Simulation summary

Within r²SCAN, ZnSnO2 in C2/m, monoclinic is found to have a hole mass (along b) of 1.2 m_e, a hole mass (at 11° from c) of 8.3 m_e and a hole mass (at 11° from the normal to the bc plane) of 14 m_e.
Within r2SCAN+U+rVV10, Cd2MnI6 in P-31m is found to have a hole mass (in the ab plane) of 1.5 m_e and a hole mass (along c) of 3.4 m_e.